According to SevenNet-0 (machine-learned potential), orthorhombic WCrNi6 (Pmm2) (-1% strain applied along the [010] axis) has an energy relative to the unstrained cell of 0.877 meV/atom and a uniaxial stress, positive in tension of -2.464 GPa. According to OFR2, tetragonal NaAlGe (P4/nmm) has a computed band gap of 0.0 eV. At the r²SCAN with HSE06 band edges level, barium-site lanthanum (La_Ba) in monoclinic BaAlNbO5 (C2/c) (remark: further charges may be stable) shows an emission width at 300 K (hole capture at charge 0) of 0.62 eV. According to r²SCAN, monoclinic Sr2Ag3In (Cm) has a mean Bader basin volume (Sr) of 20.9 Å³, a mean Bader basin volume (Ag) of 29.0 Å³ and a mean Bader basin volume (In) of 30.7 Å³. According to r²SCAN, triclinic Li4TeO5 (P-1) has an elastic constant (C44) of 60.3 GPa, an elastic constant (C55) of 66.3 GPa, an elastic constant (C66) of 51.3 GPa, an elastic constant (C14) of -0.8 GPa, an elastic constant (C15) of 11.0 GPa and an elastic constant (C16) of -4.3 GPa. According to r²SCAN + SOC, tetragonal Ag2MgGeO4 (I-4) (remark: The undoped crystal's own electrons and holes change the coefficient by 10 μV/K or more up to 10¹⁸ per cm³ at 600 K and up to 10²⁰ at 900 K, and the second set's often at heavier doping and lower temperature too. Those values, of which some even have their sign reversed, hang on the gap, and on giving electrons and holes the same relaxation time. r2SCAN usually makes a gap too narrow. HSE06 gives these bands a gap of 1.93 eV) has a undoped conductivity over relaxation time (600 K) of 0.0084 ×10¹⁸ per Ω m s and a undoped conductivity over relaxation time (900 K) of 0.17 ×10¹⁸ per Ω m s. According to r²SCAN, tetragonal MnRu2Ir5 (I4/mmm) has a sizes of spin moments (with spin-orbit coupling, Mn) of 3.48 μB, a sizes of spin moments (with spin-orbit coupling, Ru) of 0.13 μB and a net spin moment (with spin-orbit coupling) of 2.80 μB per formula unit. At the r²SCAN level, rhombohedral La2CoNi3 (R-3m) shows a states at the Fermi level of 0.68 per eV per atom. According to GLLB-SC, monoclinic ordered Cd0.25Hg0.25Zn0.5Te (Pm) ((001) in-plane biaxial strain of +2.4%, no out-of-plane cell relaxation) has a hole mass (harmonic mean over directions) of 0.132 m_e. At the r²SCAN+U level, AgCuAlF6 (C2/c) shows an electrons per atom (filled shells, F 2p) of 5.7 and a band centre from the valence band top (filled shells, F 2p) of -4.64 eV. Experimentally, SrO (Fm-3m) at ambient pressure has a band gap of 5.8 eV. At the GW (G0W0 from LDA) level, rock-salt strontium oxide (at 4 GPa) shows a computed band gap of 5.3 eV. At the rVV10 level, trigonal ordered HfS0.6SeTe0.4 (P3m1) (+4.5% biaxial strain parallel to (0001)) shows a lowest optical phonon at the zone centre (negative if imaginary) of 11.86 cm⁻¹. At the r²SCAN level, rhombohedral InGa6P5As2 (R3m) shows a lowest optical phonon at the zone centre (negative if imaginary) of 36.43 cm⁻¹. At the r²SCAN level, hexagonal Sc4AlC2Bi (P-6m2) shows a field gradient Vzz (Bi) of -81.2 ×10²¹ V/m², a field gradient's asymmetry (Bi) of 0.00, a quadrupole coupling size (Bi) of 829 MHz and a highest NQR line (Bi) of 138 MHz. When Sc2S3 (Fddd) is measured, the band gap is 2.8 eV. According to r²SCAN+rVV10, rhombohedral scandium(III) sulfide (R-3m) has a computed least direct gap of 2.54 eV. According to r²SCAN+U, Ba2NdCu3O6 (P4/mmm) has a nearest neighbours (Cu–O) of 1.81 Å, a nearest neighbours (Nd–O) of 2.48 Å and a nearest neighbours (Ba–O) of 2.80 Å. According to r²SCAN, rhombohedral KSr2AtO6 (R-3) has an energy above hull of 0.0 meV/atom, a density of 5.21 g/cm³ and a formation energy with spin-orbit coupling of -1.685 eV/atom. At the r²SCAN+U level, monoclinic Cr(PO4)F (C2/c) shows a mean on site force constant (Cr) of 427 N/m, a mean on site force constant (P) of 841 N/m, a mean on site force constant (O) of 329 N/m and a mean on site force constant (F) of 155 N/m. At the r²SCAN+rVV10 level, amorphous In17Ge15Se68 (remark: a learned potential made the glass; this method failed its lab check; its conductivities tend to be low) shows a Allen-Feldman thermal conductivity at 300 K of 0.155 W/(m K) and a thermal diffusivity at 300 K of 0.115 mm²/s. At the r²SCAN level, monoclinic K(HF)(H2PO4) (P2_1/c) shows an electron effective mass of 0.55 electron masses. At the r²SCAN+rVV10 level, orthorhombic RbNa2BS3 (Pmmn) shows an electron effective mass of 1.70 electron masses. At the r²SCAN shifted to the HSE06 gap level, rhombohedral KCd4P3 (R-3m) shows a computed onset above band gap of 0.07 eV, an onset of direct absorption at 10 per μm of 2.08 eV, a direct absorption at 589 nm of 12 per μm and an efficiency of an ideal solar cell 0.5 μm thick by direct absorption of 17.4 %. According to r²SCANh, cubic Laves phase TaCo2 has a formation energy of 0.0 eV per atom. At the r²SCAN level, monoclinic Au3Sn2Ge2 (C2/m) shows an interband ε2 (0.5 eV) of 99, an interband ε2 (0.75 eV) of 95, an interband ε2 (1 eV) of 71, an interband ε2 (1.25 eV) of 53, an interband ε2 (1.5 eV) of 46 and an interband ε2 (2 eV) of 24.